Computed values

PBE+U gives PbTi2VO7 [P21/m] a volume of the unit cell of 275.4 Å³ and a number of formula units Z of 2.
SevenNet-0 (machine-learned potential) gives cubic CaF2 a volume of the conventional unit cell (12 atoms) of 168.1 Å³.
HSE06 hybrid DFT gives K3Ta2AsSe11 [Cc] a cell volume V (Z = 4) of 2019 Å³.
r2SCAN meta-GGA predicts that TiMo3W2PtIr [Pm] has a volume of the conventional unit cell of 123.7 Å³ and a number of atoms in the cell of 8.
rVV10 predicts that GeSb2Se4 [R3m] has a cell volume (hexagonal axes) of 572.2 Å³ and a number of atoms in the cell of 21.
GFN1-xTB (tight binding) predicts that In5PAs4 [R3m] has a volume of the conventional unit cell (hexagonal axes, 30 atoms) of 833.1 Å³ and a volume per atom of 27.77 Å³.
r2SCAN meta-GGA gives Li2ZnSiO4 [I-42m] a volume of the conventional unit cell of 160.0 Å³, a number of formula units Z of 2 and a volume per atom of 10.00 Å³.
r2SCAN meta-GGA gives ordered In0.5Ga0.5As [P-4m2] a volume of the unit cell of 204.3 Å³ and a number of atoms in the cell of 8.
PET-OMat-S (machine-learned potential) predicts that ZnPb2HgS4 [P-42m] has a volume of the unit cell of 234.9 Å³, a number of formula units Z of 1 and a volume per atom of 29.37 Å³.
GGA-PBEsol gives Al3GaTe6 [P1] a cell volume V of 311.0 Å³ and a number of formula units Z of 1.
r2SCAN meta-GGA predicts that CsRu(PO4)2 [R-3] has a volume of the conventional unit cell (hexagonal axes, 36 atoms) of 557.6 Å³ and a volume per atom of 15.49 Å³.
GGA-PBEsol gives Pt4Au2Ag3 [C2/m] a unit-cell volume (Z = 2) of 286.0 Å³ and a volume per atom of 15.89 Å³.
r2SCAN+rVV10 predicts that BaPu2Cl8 [P-1] has a cell volume V (Z = 1) of 281.9 Å³ and a volume per atom of 25.63 Å³.
GGA-PBEsol predicts that KTlC2O6 [R-3] has a conventional cell volume (hexagonal axes, Z = 3) of 416.8 Å³ and a volume per atom of 13.89 Å³.
GGA-PBEsol predicts that C40 VSi2 has a volume of the unit cell of 112.1 Å³ and a number of atoms in the cell of 9.
MACE-MPA-0 (machine-learned potential) predicts that In3NAsSb [P1] has a volume of the conventional unit cell (6 atoms) of 155.1 Å³.
r2SCAN+rVV10 predicts that tetragonal BiOI [P4/nmm] has a unit cell volume (6 atoms) of 147.3 Å³.
r2SCAN meta-GGA predicts that SrIn2ZrN4 [R-3m] has a volume of the unit cell (hexagonal axes, 24 atoms) of 365.8 Å³.
GGA-PBE gives InLiO [P4/mmm] a cell volume V of 41.74 Å³, a number of formula units Z of 1 and a volume per atom of 13.91 Å³.
r2SCAN meta-GGA gives SrCdGeS4 [Ama2] a volume of the unit cell (Z = 4) of 695.0 Å³.
r2SCAN meta-GGA gives IrPtSi [F-43m] a unit cell volume (Z = 4) of 179.2 Å³.
r2SCAN+rVV10 gives AgGaTeSe [Cc] a unit-cell volume of 435.4 Å³ and a number of formula units Z of 4.
HSEsol gives MoRhAl [I4mm] a conventional cell volume (Z = 2) of 82.52 Å³.
GGA-PBEsol gives SiGe2N4 [R3m] a volume of the unit cell (hexagonal axes, Z = 6) of 394.3 Å³.